trigonal Cu2TlCs3Br8 (space group P-3m1, No. 164) | r2SCAN+rVV10 | CBM effective mass 0.52 m_0
tetragonal Hf5Te4 (space group I4/m, No. 87) | r2SCAN+rVV10 | compression modulus 87 GPa
monoclinic AlZnAu2 (space group Cm, No. 8) | DFT-r2SCAN | N_5d(EF) of Au in states/(eV·Au atom) 0.059 | N_3d(EF) of Zn in states/(eV·Zn atom) 0.006 | N_3p(EF) of Al in states/(eV·Al atom) 0.22
orthorhombic HfCoCuS4 (space group Imma, No. 74) | r2SCAN + spin-orbit coupling | valence-band spin splitting 0.00 meV | VB spin-splitting coefficient α 0.00 eV Å | spin splitting ΔCB 0.00 meV | spin-splitting coefficient αCB 0.00 eV Å